First-principles data

GGA-PBEsol gives ZrHf2O (zirconium hafnium oxide) (space group No. 65) a unit cell volume of 135.2 Å³, a number of atoms in the cell of 8 and a volume per atom of 16.91 Å³.
r²SCAN gives intermetallic ErMg3 (space group No. 225) a volume of the unit cell of 382.2 Å³, a number of formula units Z of 4 and a volume per atom of 23.89 Å³.
PET-OMat-S (machine-learned potential) predicts that MgRh4Zn2Ge (space group P4/mmm) has a volume of the unit cell of 112.7 Å³, a number of atoms in the cell of 8 and a volume per atom of 14.09 Å³.
r²SCAN predicts that LaZnCd (space group P63/mmc) has a cell volume V of 149.5 Å³ and a number of atoms in the cell of 6.
GGA-PBEsol gives Li2Sc2Se3Te (space group No. 5) a unit cell volume of 437.6 Å³ and a number of atoms in the cell of 16.
GGA-PBEsol predicts that Sc2GaAlO6 (space group R3) has a conventional cell volume (hexagonal axes) of 306.1 Å³ and a number of formula units Z of 3.
r2SCAN+rVV10 gives Hg2BeTe3 (mercury beryllium telluride) (space group No. 9) a cell volume V of 718.6 Å³, a number of formula units Z of 4 and a volume per atom of 29.94 Å³.
r2SCAN+SOC predicts that ScPt2Si2 (scandium platinum silicide) (space group No. 12) has a unit cell volume of 164.5 Å³ and a number of formula units Z of 2.
HSE predicts that MgHg2Zn2Te5 (magnesium mercury zinc telluride) (space group No. 119) has a volume of the unit cell of 648.4 Å³, a number of formula units Z of 2 and a volume per atom of 32.42 Å³.
LDA predicts that In8S2Se3Te3 (space group No. 156) has a volume of the conventional unit cell (16 atoms) of 476.3 Å³.
r²SCAN predicts that intermetallic HfZr2Pt3 (space group No. 71) has a cell volume of 227.2 Å³ and a number of atoms in the cell of 12.
HSE06+D3 predicts that Cu2S (copper sulfide) (space group No. 164) has a volume of the unit cell of 40.89 Å³, a number of formula units Z of 1 and a volume per atom of 13.63 Å³.
GGA-PBEsol gives Cd3SeTe3Zn (space group No. 38) a unit-cell volume of 497.0 Å³ and a number of atoms in the cell of 16.
r²SCAN gives PbNb6Te8 (lead niobium telluride) (space group No. 147) a conventional cell volume (15 atoms) of 369.8 Å³.
r2SCAN+rVV10 gives CsAgCl3 (space group I4/mmm) a cell volume V (Z = 4) of 537.0 Å³.
HSE gives hexagonal close-packed Al a unit cell volume of 32.80 Å³ and a number of atoms in the cell of 2.
MACE-MPA-0 (machine-learned potential) gives Al5AsSe4 (space group No. 71) a unit cell volume (Z = 2) of 397.5 Å³.
r2SCAN+rVV10 predicts that AsKO4Zn (space group No. 82) has a volume of the unit cell (14 atoms) of 235.1 Å³.
MACE-MPA-0 (machine-learned potential) predicts that intermetallic VPb2 (space group No. 180) (remark: not the ground state; doubtful: it relaxed to a cell whose proportions differ from the given one's by over 8%) has a cell volume (9 atoms) of 222.5 Å³.
r²SCAN gives intermetallic La4RuPd (space group No. 15) a cell volume (Z = 4) of 759.6 Å³ and a volume per atom of 31.65 Å³.
r2SCAN+U+rVV10 predicts that La3FeO6 (lanthanum iron oxide) (space group No. 36) has a volume of the conventional unit cell (40 atoms) of 629.2 Å³ and a volume per atom of 15.73 Å³.
HSE gives Sr2GeTe2F2 (space group P-4m2) a cell volume V of 184.1 Å³ and a number of atoms in the cell of 7.
GGA-PBEsol predicts that O8SiSn6 (space group No. 186) has a unit cell volume of 538.4 Å³ and a number of atoms in the cell of 30.
PET-OMat-S (machine-learned potential) predicts that Sr2AuBi (space group Fm-3m) has a volume of the unit cell (Z = 4) of 516.7 Å³.
GGA-PBEsol predicts that intermetallic Nb2WMo6 (space group No. 12) has a conventional cell volume (18 atoms) of 284.3 Å³.
GGA-PBEsol predicts that intermetallic Ti2Co2Cu (space group No. 71) has a unit cell volume (10 atoms) of 128.9 Å³.
r²SCAN predicts that Sr3CaO4 (space group Cmmm) has a volume of the unit cell of 261.3 Å³ and a number of atoms in the cell of 16.
r²SCAN predicts that Ag3Bi3TiS8 (silver bismuth titanium sulfide) (space group No. 166) has a unit cell volume (hexagonal axes, 45 atoms) of 1027 Å³.
r²SCAN predicts that Y2Ti2O5S2 (space group I4/mmm) has a cell volume (Z = 2) of 326.3 Å³ and a volume per atom of 14.83 Å³.
GGA-PBE predicts that MnO (manganese oxide) (space group No. 166) has a unit cell volume (hexagonal axes, 6 atoms) of 65.28 Å³ and a volume per atom of 10.88 Å³.
r2SCANh gives trechmannite AgAsS2 a cell volume V (hexagonal axes) of 1595 Å³ and a number of atoms in the cell of 72.
PET-OMAD-S (machine-learned potential) gives matlockite ClFPb a conventional cell volume of 119.2 Å³ and a number of atoms in the cell of 6.